DFT results

Calculations on Cl on S's site in MoS2 [P63/mmc] with r²SCAN+rVV10 with HSE06 band edges (remark: further charges may be stable; The perfect crystal gains by a distortion that a defect or a carrier set off in another calculation, so it is probably unstable at 0 K, and these numbers are for the undistorted form) yield a unpaired electrons (charge +1) of 0.00 and a unpaired electrons (charge 0) of 1. With r²SCAN with HSE06 band edges, we obtain for the point defect H_i in AlTaO4 (aluminium tantalate) [Pbcn] (remark: further charges may be stable) a unpaired electrons (charge +1) of 0.00 and a unpaired electrons (charge 0) of 1. With r²SCAN with HSE06 band edges, we obtain for the point defect Cl_O in In2Sc4O9 [P-3c1] (crystallographic site 6f, (x, y, z) = (0.31, 0, 0.25)) a unpaired electrons (charge +1) of 0.00, a unpaired electrons (charge 0) of 1 and a unpaired electrons (charge -1) of 0.00. With r²SCAN with HSE06 band edges, we obtain for O on N's site in Mg3MoN4 [Pmn21] (site 4b at 0.23 0.68 0.6) (remark: further charges may be stable) a unpaired electrons (charge +1) of 0.00 and a unpaired electrons (charge 0) of 1. Calculations on the point defect Si_As in ZnAgAsO4 [I-4] with r²SCAN with HSE06 band edges (remark: further charges may be stable) yield a unpaired electrons (charge 0) of 1 and a unpaired electrons (charge -1) of 0.00. Calculations on Cl on O's site in BaMo3O10 [P21/c] (site 4e at 0.43 0.64 0.92) with r²SCAN with HSE06 band edges (remark: further charges may be stable) yield a unpaired electrons (charge +1) of 0.00 and a unpaired electrons (charge 0) of 1. Calculations on the point defect Co_Mg in chalcopyrite magnesium germanium phosphide with r²SCAN with HSE06 band edges yield a unpaired electrons (charge +1) of 2, a unpaired electrons (charge 0) of 3 and a unpaired electrons (charge -1) of 2. With r²SCAN with HSE06 band edges, we obtain for the point defect Vac_Ge in ordered Ge0.3125Si0.6875 [P1] (Wyckoff position 1a (0.49, 0.43, 0.69)) a unpaired electrons (charge +1) of 1, a unpaired electrons (charge 0) of 0.00 and a unpaired electrons (charge -1) of 1. Calculations on the point defect Mg_Al in monoclinic strontium aluminate (Wyckoff position 2a (0.29, 0.66, 0.81)) with r²SCAN with HSE06 band edges yield a unpaired electrons (charge 0) of 1 and a unpaired electrons (charge -1) of 0.00. Calculations on interstitial O in YBS3O12 [C2/c] with r²SCAN with HSE06 band edges yield a unpaired electrons (charge +2) of 0.00, a unpaired electrons (charge +1) of 1, a unpaired electrons (charge 0) of 0.00, a unpaired electrons (charge -1) of 1 and a unpaired electrons (charge -2) of 0.00. Calculations on N on O's site in Sr2CoTaO6 [Fm-3m] with r²SCAN with HSE06 band edges yield a unpaired electrons (charge +1) of 2, a unpaired electrons (charge 0) of 1 and a unpaired electrons (charge -1) of 0.00. Calculations on the point defect Vac_Cd in wurtz-stannite CdLi2SiS4 with r²SCAN with HSE06 band edges (remark: further charges may be stable) yield a unpaired electrons (charge +2) of 0.00, a unpaired electrons (charge 0) of 0.00, a unpaired electrons (charge -1) of 1 and a unpaired electrons (charge -2) of 0.00. With r²SCAN with HSE06 band edges, we obtain for the point defect Vac_Bi in Bi2Ba2O5 [P2_1/c] a unpaired electrons (charge +3) of 0.00, a unpaired electrons (charge +2) of 1, a unpaired electrons (charge +1) of 0.00, a unpaired electrons (charge 0) of 1, a unpaired electrons (charge -1) of 0.00 and a unpaired electrons (charge -2) of 1. With r²SCAN with HSE06 band edges, we obtain for the point defect Li_i in Au2Se4O11 [C2/c] (remark: further charges may be stable) a unpaired electrons (charge +1) of 0.00 and a unpaired electrons (charge 0) of 1. Calculations on the point defect Vac_Se in PdGeSeS2 [C2/m] with r²SCAN+rVV10 with HSE06 band edges (remark: further charges may be stable) yield a unpaired electrons (charge 0) of 0.00, a unpaired electrons (charge -1) of 1 and a unpaired electrons (charge -2) of 0.00. With r²SCAN with HSE06 band edges, we obtain for the point defect Vac_Ge in Ge7Si25 [P1] (Wyckoff position 1a (1.0, 0.99, 0.25)) (remark: further charges may be stable) a unpaired electrons (charge 0) of 0.00, a unpaired electrons (charge -1) of 1 and a unpaired electrons (charge -2) of 0.00. With r²SCAN with HSE06 band edges, we obtain for Tl on Pb's site in Pb3GeO5 [P21] (site 2a at 0.01 0 0.02) a unpaired electrons (charge +1) of 0.00, a unpaired electrons (charge 0) of 1 and a unpaired electrons (charge -1) of 0.00. With r²SCAN with HSE06 band edges, we obtain for the point defect Mg_Sc in CaFe2O4-type strontium scandate (on the 4c site with fractional coordinates (0.07, 0.25, 0.39)) a unpaired electrons (charge +1) of 0.00, a unpaired electrons (charge 0) of 1 and a unpaired electrons (charge -1) of 0.00. With r²SCAN with HSE06 band edges, we obtain for interstitial H in Ba2ZnMoO6 [Fm-3m] (remark: further charges may be stable) a unpaired electrons (charge +1) of 0.00 and a unpaired electrons (charge 0) of 1. Calculations on Ga on Ca's site in Ca3Ga2P4 [C2/c] (site 4e at 0 0.1 0.25) with r²SCAN with HSE06 band edges (remark: further charges may be stable) yield a unpaired electrons (charge +1) of 0.00, a unpaired electrons (charge 0) of 1 and a unpaired electrons (charge -1) of 0.00. Calculations on Li on Zn's site in BaZn2(AsO4)2 [P21/c] (site 4e at 0.43 0.08 0.72) with r²SCAN with HSE06 band edges (remark: further charges may be stable) yield a unpaired electrons (charge 0) of 1 and a unpaired electrons (charge -1) of 0.00. With r²SCAN+rVV10 with HSE06 band edges, we obtain for I on Te's site in BaCaTe4 [P4/nbm] a unpaired electrons (charge 0) of 1 and a unpaired electrons (charge -1) of 0.00. Calculations on the point defect F_O in ScY3O6 [Cmc2_1] (Wyckoff position 8b at (0.16, 0.01, 0.27)) with r²SCAN with HSE06 band edges (remark: further charges may be stable) yield a unpaired electrons (charge +1) of 0.00 and a unpaired electrons (charge 0) of 1. With r²SCAN with HSE06 band edges, we obtain for Ga on In's site in InGa3O6 [P-1] a unpaired electrons (charge +1) of 1 and a unpaired electrons (charge 0) of 0.00. With r²SCAN with HSE06 band edges, we obtain for the point defect N_O in beta-dipotassium carbonate [C2/c] (site (0.17, 0.4, 0.69), multiplicity 8, Wyckoff letter f) a unpaired electrons (charge 0) of 1 and a unpaired electrons (charge -1) of 0.00. Calculations on the point defect Vac_Zn in ZnSnF6 (zinc hexafluorostannate) [R-3] with r²SCAN with HSE06 band edges yield a unpaired electrons (charge 0) of 0.00, a unpaired electrons (charge -1) of 1 and a unpaired electrons (charge -2) of 0.00. Calculations on the point defect W_Zn in WZn3N4 [Pmn2_1] (Wyckoff position 4b at (0.25, 0.33, 0.5)) with r²SCAN with HSE06 band edges yield a unpaired electrons (charge +4) of 0.00, a unpaired electrons (charge +3) of 1, a unpaired electrons (charge +2) of 2, a unpaired electrons (charge +1) of 1, a unpaired electrons (charge -1) of 1 and a unpaired electrons (charge -2) of 0.00. Calculations on interstitial O in Li4SeO5 [C2/c] with r²SCAN with HSE06 band edges yield a unpaired electrons (charge +2) of 0.00, a unpaired electrons (charge +1) of 1, a unpaired electrons (charge 0) of 0.00, a unpaired electrons (charge -1) of 1 and a unpaired electrons (charge -2) of 0.00. With r²SCAN with HSE06 band edges, we obtain for the point defect Nb_Mo in Mo4Y2O15 [P2_1/c] (crystallographic site 4e, x/a = 0.12, y/b = 0.1, z/c = 0.16) (remark: further charges may be stable) a unpaired electrons (charge +2) of 1, a unpaired electrons (charge +1) of 0.00 and a unpaired electrons (charge -1) of 0.00. With r²SCAN with HSE06 band edges, we obtain for Ca vacancy in SrCa2O3 [P-3m1] a unpaired electrons (charge -1) of 1 and a unpaired electrons (charge -2) of 0.00. With r²SCAN with HSE06 band edges, we obtain for the point defect Pb_Bi in gamma-BiBO [P2_1/c] a unpaired electrons (charge +1) of 0.00, a unpaired electrons (charge 0) of 1 and a unpaired electrons (charge -1) of 0.00. With r²SCAN+rVV10 with HSE06 band edges, we obtain for the point defect S_i in VAg3Se3S [R3m] a unpaired electrons (charge 0) of 0.00 and a unpaired electrons (charge -1) of 1.